Simulation summary

Task: estimate the GGA-PBEsol result for orthorhombic Au1 Ba1 La1 S3 (Cmcm).
Answer: unit-cell volume 597.1 Å³ and number of atoms in the cell 24

Q: What does HSE give for cubic germanium diphosphide (Pa3̄)?
A: The unit-cell volume is 208.1 Å³, the number of formula units Z is 4 and the volume per atom is 17.34 Å³.

Q: What does GGA-PBEsol give for trigonal Cs1 F6 Rb1 Zr1 (P3̄m1)?
A: The unit-cell volume (18 atoms) is 329.5 Å³ and the volume per atom is 18.31 Å³.

Q: What does N12 give for Ti3VC2N2 (R-3m)?
A: The unit-cell volume (hexagonal axes, 24 atoms) is 219.1 Å³.

Task: estimate the r²SCAN result for monoclinic C4 Fe3 Lu1 Mn1 Sc1 (C2).
Answer: unit-cell volume (Z = 2) 211.8 Å³

Task: estimate the vdW-DF3-opt2 result for LuOBr (P4/nmm).
Answer: unit-cell volume (6 atoms) 117.1 Å³

Q: What does r²SCAN give for rhombohedral indium antimonide (R3̄m)?
A: The unit-cell volume (hexagonal axes) is 169.5 Å³ and the number of atoms in the cell is 6.

Task: estimate the BLYP result for Mg6CdZn (I4/mmm).
Answer: unit-cell volume 357.9 Å³, number of formula units Z 2 and volume per atom 22.37 Å³

Q: What does rMS-RPBEl give for hexagonal Al9 Co2 Sr1 (P6/mmm)?
A: The unit-cell volume is 211.9 Å³ and the number of formula units Z is 1.

Task: estimate the GGA-PBE result for trigonal As3 Bi4 K3 (P3̄).
Answer: unit-cell volume 876.2 Å³, number of atoms in the cell 20 and volume per atom 43.81 Å³

Q: What does r²SCAN give for tetragonal thorium nitride chloride (P4/nmm)?
A: The unit-cell volume (6 atoms) is 117.2 Å³ and the volume per atom is 19.53 Å³.

Q: What does GGA-PBEsol give for trigonal Ge1 Si5 (P3m1)?
A: The unit-cell volume (Z = 1) is 122.5 Å³.

Q: What does SevenNet-0 (machine-learned potential) give for Be12V (I4/mmm)?
A: The unit-cell volume (26 atoms) is 216.1 Å³ and the volume per atom is 8.312 Å³.

Task: estimate the PET-OMat-S+D3(BJ) (machine-learned potential) result for monoclinic S5 Se5 Sn3 Ti2 (Cm).
Answer: unit-cell volume (Z = 2) 673.3 Å³ and volume per atom 22.44 Å³

Q: What does r2SCAN+rVV10 give for Pd2PtCu (P4/mmm)?
A: The unit-cell volume (4 atoms) is 56.33 Å³ and the volume per atom is 14.08 Å³.

Task: estimate the OFR2 result for cubic Nb3 Pd1 (Pm3̄n).
Answer: unit-cell volume (Z = 2) 135.9 Å³

Task: estimate the r2SCANh result for triclinic Li1 Mo1 S2 (P1̄).
Answer: unit-cell volume 244.8 Å³ and number of atoms in the cell 16

Task: estimate the GGA-PBEsol result for cubic iron (Fm3̄m) (remark: doubtful).
Answer: unit-cell volume 39.40 Å³ and number of atoms in the cell 4

Q: What does GGA-PBEsol give for Lu3N2 (P-3m1)?
A: The unit-cell volume is 80.21 Å³ and the number of formula units Z is 1.

Task: estimate the r2SCAN+rVV10 result for tetragonal Ni2 Ti3 W1 (P4/mmm).
Answer: unit-cell volume 84.84 Å³ and number of atoms in the cell 6

Task: estimate the BLYP result for hexagonal Al3 Ir2 Pd1 Zr3 (P6̄2m).
Answer: unit-cell volume (Z = 1) 164.9 Å³

Q: What does GGA-PBEsol give for RhPt2Hg2Ga2 (I4/mmm)?
A: The unit-cell volume (14 atoms) is 225.0 Å³ and the volume per atom is 16.07 Å³.

Q: What does PET-MAD-S 1.6 (machine-learned potential) give for cubic cesium silver bismuth bromide (Fm3̄m)?
A: The unit-cell volume is 1456 Å³ and the number of atoms in the cell is 40.

Q: What does GGA-PBEsol give for CuAu-ordered InGaSb₂?
A: The unit-cell volume is 125.4 Å³, the number of atoms in the cell is 4 and the volume per atom is 31.35 Å³.

Q: What does r2SCANh give for tetragonal Ag2 Cu1 S4 Sb1 (I4̄2m)?
A: The unit-cell volume is 357.9 Å³ and the number of atoms in the cell is 16.

Task: estimate the r²SCAN result for Ba2MgAg2 (C2/m).
Answer: unit-cell volume (Z = 4) 670.8 Å³ and volume per atom 33.54 Å³

Q: What does GGA-PBEsol give for tetragonal Al4 Eu1 Ge2 Rh1 (P4/mmm)?
A: The unit-cell volume is 145.6 Å³, the number of formula units Z is 1 and the volume per atom is 18.20 Å³.

Q: What does r²SCAN give for orthorhombic Al2 Lu1 O6 Y1 (Imm2)?
A: The unit-cell volume is 200.4 Å³, the number of formula units Z is 2 and the volume per atom is 10.02 Å³.

Task: estimate the SevenNet-l3i5 (machine-learned potential) result for CoNiCuPd (Pmm2).
Answer: unit-cell volume 97.91 Å³ and number of formula units Z 2

Q: What does MS2 give for LiPtBi (F-43m)?
A: The unit-cell volume is 248.5 Å³ and the number of formula units Z is 4.

Q: What does r2SCAN+rVV10 give for orthorhombic Fe1 H4 Mg2 (Cmcm)?
A: The unit-cell volume (28 atoms) is 249.2 Å³.

Q: What does r²SCAN give for orthorhombic Mn1 Mo1 Rh2 (Pmma)?
A: The unit-cell volume (Z = 2) is 113.2 Å³.